Simulation summary

crystal	space group	theory	splitting between the top valence band and the next same-spin band [eV]
Li4CrW2SbO12	P1, no. 1	r2SCAN+U	0.20
Li3ZrV2S6	C2/m	r²SCAN	0.11
AgUBr6	C2	r2SCAN+rVV10	0.00
Li4CrMoO6	C2, no. 5	r2SCAN+U	0.35
PaOI	R-3m, no. 166	r2SCAN+rVV10	0.00
NiSn(PO4)2	P2_1/m, no. 11	r2SCAN+U	0.05
LiPm2OsO6	P2_1/c, no. 14	r²SCAN	0.11
MgNiGe2O6	P21/c	r2SCAN+U	0.03
GdErAg2S4	Cmm2, no. 35	r²SCAN	0.30
Ra2MnTaO6	I4/mmm, no. 139	r2SCAN+U	0.42
NaMn(CO3)(PO4)	P2_1, no. 4	r2SCAN+U	0.00
Na2CeMnSe4	P2/m, no. 10	r²SCAN	0.27